{"formula": "tetragonal BiThTe", "sg": "P4/nmm", "xc": "r²SCAN+rVV10", "net magnetization [μB per atom]": 0.0}
{"formula": "orthorhombic Hg2CdTe2S", "sg": "Cmc21", "case": "free carriers (electrons)", "xc": "HSE06 with spin–orbit coupling", "thermopower S with 1e+18 carriers/cm³ at 600 K [μV/K]": -222, "thermopower S with 1e+19 carriers/cm³ at 600 K [μV/K]": -87}
{"formula": "orthorhombic MnGaSe3", "sg": "Cmc21", "xc": "r²SCAN+rVV10", "remark": "metallic, and in good metals electrons carry most of the heat", "ratio of bulk to shear moduli (K/G)": 2.00, "longitudinal sound velocity [km/s]": 3.44, "shear wave velocity [km/s]": 1.88, "Debye-averaged speed of sound [km/s]": 2.10, "Debye characteristic temperature [K]": 220, "κL,min [W/m-K]": 0.50}
{"formula": "NiAl2GeO6", "sg": "Pna21", "case": "(120) surface", "xc": "r²SCAN+U", "surface energy [J/m^2]": 1.6}
{"formula": "C6H16F2N4O2", "sg": "P1", "xc": "r²SCAN+rVV10", "hole effective mass at 10° from the a axis [mₑ]": 26}
{"formula": "CuIn2PSe2", "sg": "I-4m2", "xc": "r²SCAN with spin–orbit coupling", "remark": "The undoped crystal's own electrons and holes change the coefficient by 10 μV/K or more up to 10¹⁸ per cm³ at 300 K, up to 10¹⁹ at 600 K and up to 10²⁰ at 900 K, and the second set's often at heavier doping and lower temperature too. Those values, of which some even have their sign reversed, hang on the gap, and on giving electrons and holes the same relaxation time. r2SCAN usually makes a gap too narrow", "intrinsic charge-carrier density (ni, 300 K) [per cm³]": 2.1e+17, "intrinsic charge-carrier density (ni, 600 K) [per cm³]": 2.4e+18, "intrinsic charge-carrier density (ni, 900 K) [per cm³]": 8.2e+18}
{"formula": "AlB3N4", "sg": "P-4m2", "case": "+1.2% biaxial strain in the (001) plane", "xc": "GFN1-xTB (tight binding)", "mean atomic volume [Å^3/atom]": 7}
{"formula": "Ti6Sn2As", "sg": "P-62m", "xc": "DFT (r2SCAN)", "Ti 3d partial density of states at the Fermi level per eV per Ti atom": 0.75, "Sn 5s partial density of states at the Fermi level per eV per Sn atom": 0.002, "Sn 5p partial density of states at the Fermi level per eV per Sn atom": 0.10, "As 4s partial density of states at the Fermi level per eV per As atom": 0.003, "As 4p partial density of states at the Fermi level per eV per As atom": 0.033}
{"formula": "tetragonal VRh4CuGa2", "sg": "P4/mmm", "xc": "DFT (r2SCAN)", "ρλ figure of merit along the worst transport axis [×10⁻¹⁶ Ω m²]": 24.7, "transport spin polarization Pt [%]": -4}
{"formula": "CuAu2F8", "sg": "P-1", "xc": "r²SCAN+rVV10", "modulus of the Cu atomic spin moment with SO coupling [μB]": 0.76, "net spin moment μS from a spin-orbit calculation [μB per formula unit]": 1.00}
{"formula": "monoclinic C14H15NOS", "sg": "Pc", "xc": "r²SCAN+rVV10", "mean atomic volume [Å^3/atom]": 9}
{"formula": "WSSe on SnSe2", "xc": "r²SCAN+rVV10", "remark": "unreliable, as it has next to no gap", "interlayer binding energy per unit area [meV/Å^2]": 15.1, "van der Waals gap [angstrom]": 3.51, "interface dipole barrier [eV]": -0.0458}